First-principles data

* half-Heusler LiBeAs: r²SCAN+rVV10 net magnetic moment per f.u. 0.00 μB
* tetragonal CaSmAlO4 (I4mm, tetragonal): r²SCAN (remark: 4f moments left out) net magnetic moment per f.u. 0.00 μB